First-principles data

[vdW-DF-cx] trigonal TaNbS2Cl2 (P3m1): conventional cell volume (6 atoms) = 114.4 Å³
[r2SCAN+SOC] tetragonal Ta2Si (ditantalum silicide) (I4/mcm): conventional cell volume (Z = 4) = 191.9 Å³, volume per atom = 16.00 Å³
[r²SCAN] AlB2-type yttrium diboride: conventional cell volume (3 atoms) = 36.44 Å³, volume per atom = 12.15 Å³
[PBE+U] triclinic GdCuW2O8 (P-1): conventional cell volume (24 atoms) = 316.6 Å³
[r²SCAN] orthorhombic MgMn2Ni3Sb3 (Imm2): conventional cell volume = 314.1 Å³, number of formula units Z = 2
[HSE06] monoclinic Cs2GeBr3Cl2I (Cm): conventional cell volume (Z = 2) = 672.1 Å³
[LDA] monoclinic RbKO6 (C2/m): conventional cell volume = 246.5 Å³, number of formula units Z = 2
[GGA-PBEsol] trigonal MgCd2ZnS4 (P3m1): conventional cell volume (8 atoms) = 182.0 Å³
[HSE06] orthorhombic Zr2Ru3PdSi2Ge (Amm2): conventional cell volume = 275.2 Å³, number of atoms in the cell = 18
[r²SCAN] rhombohedral Ca4Th3PuN8 (R-3m): conventional cell volume (hexagonal axes) = 788.2 Å³, number of formula units Z = 3
[r²SCAN] beta-LiAsSe2: conventional cell volume (16 atoms) = 364.3 Å³
[r²SCAN] CaSO4 (P-6m2): conventional cell volume (Z = 1) = 85.74 Å³, volume per atom = 14.29 Å³
[r2SCAN+rVV10] orthorhombic Ca3AsN: conventional cell volume = 422.4 Å³, number of atoms in the cell = 20
[BEEF-vdW] HgCd2Se3 (Cc): conventional cell volume (Z = 4) = 744.6 Å³, volume per atom = 31.03 Å³
[r²SCAN] cubic HfZr3Zn4 (Im-3m): conventional cell volume (16 atoms) = 290.7 Å³
[r2SCAN+rVV10] orthorhombic RbCuCdSe2 (Cmme): conventional cell volume (20 atoms) = 542.6 Å³
[GGA-PBEsol] orthorhombic Pb2ScBiSn2O9 (Cmmm): conventional cell volume (Z = 2) = 403.8 Å³
[r2SCAN+U+rVV10] monoclinic Mn2ZrW2I14 (C2): conventional cell volume (38 atoms) = 1401 Å³
[r²SCAN] RuMo3N4 (P-6m2): conventional cell volume (Z = 1) = 80.62 Å³
[r2SCAN+U] alluaudite-type KCu4(AsO4)3: conventional cell volume (80 atoms) = 991.2 Å³
[GGA-PBE] HfZrO4 (Pc): conventional cell volume (12 atoms) = 142.5 Å³
[MACE-MPA-0+D3(BJ) (machine-learned potential)] tetragonal SrPbZrHfO6 (I-4): conventional cell volume (20 atoms) = 281.2 Å³
[r2SCAN+D4] orthorhombic GaSe (gallium selenide) (Pnnm): conventional cell volume = 206.1 Å³, number of atoms in the cell = 8
[SevenNet-0 (machine-learned potential)] tetragonal Ni4CoAl5 (P4/mmm): conventional cell volume (10 atoms) = 119.4 Å³
[r2SCAN+rVV10] NbO2Br (Ama2): conventional cell volume (16 atoms) = 277.1 Å³, volume per atom = 17.32 Å³
[r²SCAN] orthorhombic Na2AuBi (Cmcm): conventional cell volume = 425.6 Å³, number of formula units Z = 4
[GGA-PBE] tetragonal CaSrGe2O6 (P4/mmm): conventional cell volume = 111.3 Å³, number of formula units Z = 1
[r2SCAN0] Sr16WSi7O32 (P1): conventional cell volume (Z = 1) = 788.5 Å³
[PET-OMat-S (machine-learned potential)] orthorhombic LaPtSnSi (Cmcm): conventional cell volume = 363.8 Å³, number of formula units Z = 4
[GGA-PBEsol] antifluorite Li2Se (Fm-3m): conventional cell volume (12 atoms) = 210.3 Å³
[r²SCAN] triclinic Ca16Zr9Ta7O41N7 (P1): conventional cell volume (80 atoms) = 1014 Å³
[PET-OMat-S (machine-learned potential)] tetragonal Fe3AlSi2 (P4/mmm): conventional cell volume = 65.14 Å³, number of formula units Z = 1